Simulation summary

crystal & symmetry & case & theory & remark & result \\
\hline
WO(P$_{2}$O$_{7}$) & P2$_{1}$/c & - & DFT-r2SCAN & - & field gradient Vzz (W) -14.2 ×10²¹ V/m²; field gradient's asymmetry (W) 0.29 \\
aluminum monotelluride & R3m & at 1.5 GPa & rev-vdW-DF2 & - & calculated band gap 0.6 eV \\
Sr$_{3}$MgAl$_{8}$ & R3m & - & DFT-r2SCAN & - & shear modulus 23.2 GPa; Young's modulus 61.0 GPa; Poisson ratio 0.31; density 3.11 g/cm³; hydrostatic bulk modulus 54.2 GPa; universal anisotropy index 0.56 \\
LaAuIn$_{2}$Si & Imm2 & - & DFT-PBEsol & - & density of states within about 0.2 eV of the Fermi level 0.307 states/eV per atom \\
Ag$_{3}$Zn$_{2}$Al$_{3}$ & P$\bar{1}$ & - & DFT-r2SCAN & metallic, and in good metals electrons carry most of the heat & bulk over shear modulus 3.26; longitudinal sound speed 4.40 km/s; transverse sound speed 2.06 km/s; mean sound speed 2.31 km/s; Debye temperature 274 K; minimum lattice thermal conductivity 0.75 W/(m K) \\
LaBiO$_{3}$ & P2$_{1}$/c & - & DFT-r2SCAN & - & mean Bader charge (La) 2.11 e; mean Bader charge (Bi) 1.85 e; mean Bader charge (O) -1.32 e \\
KInCl3 & R-3 & - & DFT-PBEsol & - & shear modulus (Hill average) 5.86 GPa; Young's modulus (Hill average) 15.92 GPa; elastic constant C11 32.09 GPa; elastic constant C12 18.41 GPa \\
tetragonal InGaAs$_{2}$(001) [zincblende (100)] on orthorhombic Cs$_{2}$S(001) & - & - & r²SCAN+rVV10 & - & work of separation 0.614 J/m²; shortest distance across 2.25 Å; interface dipole 2.15 eV \\
Ti$_{2}$Pd$_{2}$InSb & I$\bar{4}$2d & temperature: 600 K & DFT-r2SCAN & - & lattice thermal conductivity (a) 5.7 W/(m K); lattice thermal conductivity (b) 5.7 W/(m K); lattice thermal conductivity (c) 5.5 W/(m K) \\
PtAlTaO$_{6}$ & P4$_{2}$nm & - & DFT-r2SCAN & - & largest shear thickness coupling k2 0.8 %; largest clamped film e31f 0.50 C/m²; largest harvesting figure 1.8 GPa \\
MoSi2-type Ti2Pd & I4/mmm & - & GAM & - & lowest optical phonon at the zone centre (negative if imaginary) 169.4 cm⁻¹ \\
NdPdP & P6$_{3}$/mmc & - & DFT-r2SCAN & - & shear modulus 51.7 GPa; Young's modulus 135 GPa; Poisson ratio 0.31; density 7.72 g/cm³; hydrostatic bulk modulus 114 GPa; universal anisotropy index 0.14 \\
NaOsO$_{3}$ & Pnma & - & vdW-DF2 & - & elastic constant C33 236 GPa; elastic constant C44 62.8 GPa; elastic constant C66 67.6 GPa \\
MnGe2F6 & C2/c & - & r²SCAN+U+rVV10 & - & mean electron mass 1.20 electron masses \\
YAsTe & P4/nmm & at 4.5 GPa & DFT-HSE06 & - & lowest optical phonon at the zone centre (negative if imaginary) -121.2 cm⁻¹ \\
NbTe$_{5}$ & Cmcm & - & r²SCAN+rVV10 & - & sizes of spin moments (with spin-orbit coupling, Nb) 0.36 μB \\
TiCo$_{3}$Ga$_{4}$ & P4/mmm & - & DFT-r2SCAN & - & energy of formation -0.3 eV per atom \\
non-crystalline Te-Ge-As (34 at.% Ge and 28 at.% As, balance Te) & - & - & r²SCAN+rVV10 & a learned potential made the glass & harmonic heat capacity (500 K) 0.261 J/(g K); harmonic heat capacity (600 K) 0.262 J/(g K) \\
LaCoH$_{5}$ & Immm & - & DFT-PBEsol & - & density of states within about 0.2 eV of the Fermi level 0.110 states/eV per atom \\
Cs$_{4}$CuSb$_{2}$Cl$_{12}$ & C2/m & - & r²SCAN+U+rVV10 & - & nearest neighbours (Cu–Cl) 2.33 Å; nearest neighbours (Sb–Cl) 2.47 Å; nearest neighbours (Cs–Cl) 3.57 Å \\
CrAu4 & I4/m & - & DFT-r2SCAN & - & energy of formation -0.1 eV per atom \\
HgVSbCl$_{6}$ & P312 & - & r²SCAN+U+rVV10 & - & sizes of spin moments (with spin-orbit coupling, V) 1.79 μB; net spin moment (with spin-orbit coupling) 2.00 μB per formula unit \\
orthorhombic perovskite scandium aluminate & - & H interstitial & r²SCAN with HSE06 band edges & - & transition level above valence band (+1/-1) 4.72 eV; transition level below conduction band (+1/-1) 1.85 eV \\
ThGa$_{2}$ & P6/mmm & - & DFT-r2SCAN & - & electrons per atom (filled shells, Ga 4p) 2.2; band centre from the Fermi level (filled shells, Ga 4p) -3.15 eV \\